Simulation summary

Within DFT-r2SCAN, perovskite GeO₃Zn (Pnma, No. 62) (calculated at 300 K) is found to have a median mean free path of heat carriers of 28 nm, a median group velocity of heat-carrying phonons of 3.5 km/s and a median lifetime of the phonons responsible for heat conduction of 7.8 ps.

Within DFT-r2SCAN, B₂Na₂O₁₀TeTm₂ (P2₁/c, No. 14) (calculated at 600 K) is found to have a median mean free path of heat carriers of 13 nm, a median group velocity of heat-carrying phonons of 2.7 km/s and a median lifetime of the phonons responsible for heat conduction of 3.8 ps.

Within DFT-r2SCAN, B₂O₆TiZn (P2₁/c, No. 14) (calculated at 300 K) is found to have a median mean free path of heat carriers of 11 nm, a median group velocity of heat-carrying phonons of 3.6 km/s and a median lifetime of the phonons responsible for heat conduction of 2.9 ps.

Within r2SCAN+U, MgV2O5 (Cmcm) (at 300 K) is found to have a median mean free path of heat carriers of 29 nm, a median group velocity of heat-carrying phonons of 3.5 km/s and a median lifetime of the phonons responsible for heat conduction of 7.0 ps.

Within r2SCAN+rVV10, CdIn₄Sb₄Se (R3m, No. 160) (calculated at 300 K) is found to have a median mean free path of heat carriers of 160 nm, a median group velocity of heat-carrying phonons of 1.8 km/s and a median lifetime of the phonons responsible for heat conduction of 89 ps.

BaMg₃O₁₄P₄ (P2₁/c, No. 14) (calculated at 600 K) was studied in DFT-r2SCAN, where its median mean free path of heat carriers equals 16 nm, its median group velocity of heat-carrying phonons equals 3.4 km/s and its median lifetime of the phonons responsible for heat conduction equals 4.6 ps.

GaAlF6 (R-3) (at 600 K) was studied in DFT-r2SCAN, where its median mean free path of heat carriers equals 9.7 nm, its median group velocity of heat-carrying phonons equals 3.3 km/s and its median lifetime of the phonons responsible for heat conduction equals 2.6 ps.

silver bismuth oxide (Ag₄Bi₂O₅) (Pnna, No. 52) (calculated at 300 K) was studied in DFT-r2SCAN, where its median mean free path of heat carriers equals 8.4 nm, its median group velocity of heat-carrying phonons equals 1.4 km/s and its median lifetime of the phonons responsible for heat conduction equals 5.8 ps.

lanthanum scandium sulfide (LaScS₃) (Pnma, No. 62) (calculated at 300 K) was studied in DFT-r2SCAN, where its median mean free path of heat carriers equals 30 nm, its median group velocity of heat-carrying phonons equals 2.5 km/s and its median lifetime of the phonons responsible for heat conduction equals 13 ps.

BaTaNbS6 (P3) (at 300 K) was studied in r2SCAN+rVV10, where its median mean free path of heat carriers equals 9.0 nm, its median group velocity of heat-carrying phonons equals 1.7 km/s and its median lifetime of the phonons responsible for heat conduction equals 5.0 ps.

Within DFT-r2SCAN, Bi₂BrHoO₄ (P4/mmm, No. 123) (calculated at 600 K) is found to have a median mean free path of heat carriers of 15 nm, a median group velocity of heat-carrying phonons of 2.1 km/s and a median lifetime of the phonons responsible for heat conduction of 6.8 ps.

AgPS₄Zn (I-4, No. 82) (calculated at 600 K) was studied in DFT-r2SCAN, where its median mean free path of heat carriers equals 27 nm, its median group velocity of heat-carrying phonons equals 2.0 km/s and its median lifetime of the phonons responsible for heat conduction equals 12 ps.

Within r2SCAN+U, MnCrO3 (P-1) (at 300 K) is found to have a median mean free path of heat carriers of 77 nm, a median group velocity of heat-carrying phonons of 4.0 km/s and a median lifetime of the phonons responsible for heat conduction of 15 ps.

ZrSn2Se4 (Pbam) (at 300 K) was studied in r2SCAN+rVV10, where its median mean free path of heat carriers equals 7.0 nm, its median group velocity of heat-carrying phonons equals 1.5 km/s and its median lifetime of the phonons responsible for heat conduction equals 4.7 ps.

Within r2SCAN+U, BaCo3(P2O7)2 (P21/c) (at 600 K) is found to have a median mean free path of heat carriers of 14 nm, a median group velocity of heat-carrying phonons of 2.9 km/s and a median lifetime of the phonons responsible for heat conduction of 4.3 ps.

calcium tin oxide (Ca₂Sn₃O₈) (P6₃mc, No. 186) (calculated at 300 K) was studied in DFT-r2SCAN, where its median mean free path of heat carriers equals 47 nm, its median group velocity of heat-carrying phonons equals 2.7 km/s and its median lifetime of the phonons responsible for heat conduction equals 16 ps.